Computed values

Q: What does hybrid DFT (HSE06) give for Hg6TeSSe4 [Cm]?
A: The unit-cell volume is 718.4 Å³ and the number of atoms in the cell is 24.

Task: estimate the hybrid DFT (HSE06) result for BAl$_{4}$AsSb$_{4}$ [R3m].
Answer: unit-cell volume (hexagonal axes) 788.1 Å³ and number of formula units Z 3

Task: estimate the PET-MAD-S 1.6 (machine-learned potential) result for Ti2Ga [P63/mmc].
Answer: unit-cell volume 95.95 Å³, number of atoms in the cell 6 and volume per atom 15.99 Å³

Q: What does HSEsol give for SrPt$_{2}$In$_{2}$ [I4/mmm]?
A: The unit-cell volume (Z = 2) is 225.2 Å³ and the volume per atom is 22.52 Å³.